First-principles data

Compound & Symmetry & Method & Result \\
\hline
C$_{16}$H$_{14}$O$_{10}$ & P-1 & r²SCAN+rVV10 & nearest neighbours (H–O) 0.97 Å; nearest neighbours (C–H) 1.08 Å; nearest neighbours (C–O) 1.23 Å; nearest neighbours (C–C) 1.38 Å \\
BaW$_2$O$_6$ & C2/m & r²SCAN+U & nearest neighbours (W–O) 1.89 Å; nearest neighbours (Ba–O) 2.71 Å \\